## monoclinic Ag4Cu2F9 (C2/c, monoclinic)
r²SCAN+U results
mean Bader charge (Ag): 0.92 e
mean Bader charge (Cu): 1.42 e
mean Bader charge (F): -0.72 e

## triclinic C24H32CuN8O4S2 (P-1, triclinic)
r²SCAN+rVV10 shifted to the HSE06 gap results
refractive index at long wavelengths: 1.71
electronic permittivity: 2.94
refractive index at 589 nm: 1.74
birefringence at long wavelengths: 0.195
birefringence at 589 nm: 0.216
Abbe number: 33